DFT results

When Ta3Co5 (space group Cmmm) is calculated with SG4, the calculated band gap is 0.00 eV. When VMo (space group Pm-3m) is calculated with HSE12, the calculated band gap is 0.00 eV. We ran DFT-r2SCAN on triclinic BiAlGa (space group P1̄) and found that its calculated band gap is 0.00 eV. When Ge2S5 (space group P-1) is calculated with DFT-HSE06, the calculated band gap is 2.98 eV.